DFT results

DFT (r2SCAN) run on Y2Ir (space group Pnma) finished: density ρ = 8.37 g cm⁻³, energy above the convex hull of competing phases = 27 meV per atom, cohesive energy = 5.86 eV/atom, DOS at EF = 1.00 per eV per atom
optB86b-vdW run on monoclinic NbTe2 (space group C2/m) finished: density ρ = 7.36 g cm⁻³, energy above the convex hull of competing phases = -52 meV per atom, DOS at EF = 0.40 per eV per atom [observed: density 7.6 g/cm³]
r²SCAN+U run on titanium(III) oxide (Ti2O3) (space group C2/c) finished: density ρ = 4.40 g cm⁻³ [observed: Ti2O3 (trigonal, R-3c): density 4.6 g/cm³]
r²SCAN+rVV10 run on PbGe6O14 (space group C2/m) finished: density ρ = 7.05 g cm⁻³, energy above the convex hull of competing phases = 35 meV per atom, cohesive energy = 4.96 eV/atom
DFT (r2SCAN) run on MgAgZn2Te4 (space group Ama2) finished: density ρ = 5.264 g cm⁻³, ⟨dNN⟩ = 2.667 Å, unit cell dimension a = 8.754 Å, lattice parameter b = 8.936 Å, length of lattice vector c = 12.47 Å, ⟨dNN⟩ (Te site, 4-fold coordination) = 2.707 Å
DFT (LDA) run on NaCl-type barium oxide finished: density ρ = 6.35 g cm⁻³, energy above the convex hull of competing phases = 9 meV per atom [observed: density 5.992 g/cm³ (cubic, single crystal, 298 K)]
DFT (r2SCAN) run on Sr2VN3 (space group Cmce) finished: density ρ = 4.62 g cm⁻³
DFT (r2SCAN) run on Th5Sc3 (space group Cmmm) finished: density ρ = 9.05 g cm⁻³, energy above the convex hull of competing phases = 55 meV per atom, cohesive energy = 5.17 eV/atom, DOS at EF = 1.30 per eV per atom
DFT (r2SCAN) run on TlTiTe2 (space group P-3m1) finished: density ρ = 7.18 g cm⁻³, energy above the convex hull of competing phases = 11 meV per atom, cohesive energy = 3.49 eV/atom, DOS at EF = 0.30 per eV per atom
r²SCAN+rVV10 run on Ni2O(SO4)2·9H2O (space group P1) finished: density ρ = 2.41 g cm⁻³, energy above the convex hull of competing phases = 49 meV per atom
r²SCAN+rVV10 run on non-crystalline SiBOxNy (Si:B = 88:12, O:N = 49:51) (remark: a learned potential made the glass) finished: density ρ = 2.649 g cm⁻³, tensile modulus = 151.166 GPa, cation coordination number (mean) = 3.871, average bond length = 1.667 Å, formation energy = -1.846 eV/atom
DFT (r2SCAN) run on SrMgFe2 (space group I4/mmm) finished: density ρ = 3.73 g cm⁻³, energy above the convex hull of competing phases = 182 meV per atom, cohesive energy = 3.07 eV/atom, DOS at EF = 0.49 per eV per atom
r²SCAN+rVV10 run on amorphous Sb25Ag5Se50Te20 (remark: a learned potential made the glass) finished: density ρ = 5.44 g cm⁻³
r²SCAN+U run on KAgV2Te2O12 (space group P-3) finished: density ρ = 4.67 g cm⁻³, energy above the convex hull of competing phases = 43 meV per atom
DFT (PBEsol) run on Fe4CoTl5 (space group P4/mmm) finished: density ρ = 13.11 g cm⁻³, ⟨dNN⟩ = 2.768 Å, unit cell dimension a = 3.181 Å, length of lattice vector c = 16.33 Å, ⟨dNN⟩ (Tl site, 8-fold coordination) = 2.780 Å
r²SCAN+rVV10 run on amorphous Ge20Sn5Se75 (remark: a learned potential made the glass) finished: density ρ = 4.353 g cm⁻³, tensile modulus = 15.6 GPa, average coordination number Z = 2.51, average bond length = 2.405 Å, formation energy = -0.155 eV/atom
r²SCAN+U run on CuMn3O7 (space group P-1) finished: density ρ = 4.98 g cm⁻³, energy above the convex hull of competing phases = 39 meV per atom
DFT (r2SCAN) run on a-W0.5Zr0.5 (remark: a learned potential made the glass) finished: density ρ = 11.592 g cm⁻³, average coordination number Z = 12.627, average bond length = 3.050 Å, formation energy = 0.230 eV/atom
DFT (r2SCAN) run on NbSe4 (space group P4/mcc) finished: density ρ = 5.95 g cm⁻³, energy above the convex hull of competing phases = 49 meV per atom, cohesive energy = 3.91 eV/atom, DOS at EF = 0.23 per eV per atom
DFT (r2SCAN) run on Mn3CoRu4 (space group P6_3/mmc) finished: density ρ = 9.87 g cm⁻³, energy above the convex hull of competing phases = 145 meV per atom, cohesive energy = 4.92 eV/atom, DOS at EF = 0.95 per eV per atom
a learned potential run on non-crystalline Al0.32Si0.32Ta0.22Y0.14O1.88 finished: density ρ = 4.160 g cm⁻³, number density n = 72.191 atoms/nm³, mean coordination number (CN) of cations = 4.781
DFT (r2SCAN) run on TaWZr2C4 (space group Pmm2) finished: density ρ = 10.16 g cm⁻³, ⟨dNN⟩ = 2.231 Å, unit cell dimension a = 3.107 Å, lattice parameter b = 5.745 Å, length of lattice vector c = 5.453 Å, ⟨dNN⟩ (Zr site, 6-fold coordination) = 2.382 Å
DFT (r2SCAN) run on Ag2P2S7 (space group C2/m) finished: density ρ = 3.338 g cm⁻³, ⟨dNN⟩ = 2.108 Å, unit cell dimension a = 9.053 Å, lattice parameter b = 10.32 Å, length of lattice vector c = 5.684 Å, conventional unit-cell parameter β = 109.9 degrees
DFT (r2SCAN) run on Ho4PbC3 (space group P6_3/mmc) finished: density ρ = 9.68 g cm⁻³, energy above the convex hull of competing phases = 179 meV per atom, DOS at EF = 0.69 per eV per atom
r²SCAN+rVV10 run on non-crystalline Zn0.56In0.24Si0.2O1.32 (remark: a learned potential made the glass) finished: density ρ = 5.19 g cm⁻³
DFT (r2SCAN) run on AlGeS2 (space group R-3m) finished: density ρ = 3.438 g cm⁻³, ⟨dNN⟩ = 2.425 Å, unit cell dimension a = 3.430 Å, length of lattice vector c = 23.29 Å, ⟨dNN⟩ (Ge site, 2-fold coordination) = 2.564 Å
r²SCAN+U run on Mg2V3O8 (space group C2/m) finished: density ρ = 4.01 g cm⁻³, energy above the convex hull of competing phases = 51 meV per atom
r²SCAN+rVV10 run on Ag4PtSe3 (space group P-1) finished: density ρ = 9.18 g cm⁻³, energy above the convex hull of competing phases = 46 meV per atom, cohesive energy = 3.53 eV/atom, DOS at EF = 0.19 per eV per atom
r²SCAN+rVV10 run on non-crystalline Sn0.51Al0.3Si0.19O1.85 (remark: a learned potential made the glass) finished: density ρ = 4.921 g cm⁻³, tensile modulus = 110.417 GPa, cation coordination number (mean) = 5.193, average bond length = 1.936 Å, formation energy = -2.337 eV/atom
DFT (r2SCAN) run on Ta3Si2 (space group I-42m) finished: density ρ = 12.26 g cm⁻³, energy above the convex hull of competing phases = 167 meV per atom, cohesive energy = 7.08 eV/atom, DOS at EF = 0.52 per eV per atom
DFT (r2SCAN) run on Cs2GaScO4 (space group P2/m) finished: density ρ = 5.972 g cm⁻³, ⟨dNN⟩ = 2.338 Å, unit cell dimension a = 5.684 Å, lattice parameter b = 3.272 Å, length of lattice vector c = 6.916 Å, conventional unit-cell parameter β = 106.1 degrees
DFT (r2SCAN) run on amorphous Mo51Si49 (remark: a learned potential made the glass) finished: density ρ = 7.17 g cm⁻³